Calculated properties

With r2SCAN+SOC, we obtain for electrons in Ba₈As₅F (I-4) a highest power factor over relaxation time (with a coefficient of at least 100 microvolt per K, 600 K) of 9.5 ×10¹⁰ W/(m K² s).